First-principles data

formula; space group; system; method; remark; result
Ti2Hf2MoC5; R-3m, no. 166; neutral Hf vacancy defect, relative to the pure elements, supercell of 40 atoms; r2SCAN+SOC; doubtful: it includes the strain energy of another functional's geometry; formation energy 7.47 eV
Ba2Fe4AsP3; Amm2; -; r2SCAN; -; states at the Fermi level 0.11 per eV per atom
CaAu5; P6/mmm, no. 191; Ni at the Au position (8-fold site), 1 in every 30 substituted; HSE06; doubtful: it includes the strain energy of another functional's geometry; substitution energy 0.21 eV
BaHI3O9; P21/c, no. 14; -; r2SCAN shifted to the HSE06 gap; -; "onset of direct absorption at 1 per μm 4.83 eV; theoretical onset above band gap 0.10 eV; onset of direct absorption at 10 per μm 4.96 eV; direct absorption at 589 nm 0.00 per μm; efficiency of an ideal solar cell 0.5 μm thick by direct absorption 0.0 %"